Task: estimate the r2SCAN+U result for Ca5Mn4O9 (Cm).
Answer: electron effective mass along [010] 0.41 m_e, electron effective mass along a direction 22° from the reciprocal axis c* 0.41 m_e and electron m* at 22° relative to the a axis 0.44 m_e

Q: What does r2SCAN meta-GGA give for tetragonal Fe<sub>4</sub>MnSiB<sub>2</sub> (I4/mcm) (at 300 K) (remark: metallic, and in good metals electrons carry most of the heat; the lattice part leaves out scattering by electrons, so may be too high)?
A: The lattice thermal conductivity κ<sub>L</sub> is 16 W/(m·K), the isotopically pure κ<sub>ph</sub> is 17 W/(m·K), the lattice thermal conductivity at a crystallite size of 100 nm is 10 W/(m·K), the lattice thermal diffusivity (D<sub>lat</sub>) is 4.8 mm²/s, the isochoric heat capacity per unit volume is 3.39 MJ/(m³ K) and the anharmonic phonon line width in % of frequency (heat-capacity-weighted average) is 0.49.

Q: What does r2SCAN meta-GGA give for CaHf2N3 (Immm)?
A: The shear modulus is 72.9 GPa, the Young's modulus E is 190 GPa, the negative ratio of transverse to axial strain is 0.30, the theoretical density is 8.65 g/cm³, the bulk modulus of elasticity is 154 GPa and the universal anisotropy is 3.9.

Task: estimate the r2SCAN+rVV10 with HSE06 band edges result for C15 YRh<sub>2</sub>(110)/monoclinic ZrSe<sub>3</sub>(001) (remark: this method failed a lab check: a barrier's change between two metals on one substrate).
Answer: φ<sub>Bn</sub> 0.03 eV and φ<sub>Bp</sub> 0.92 eV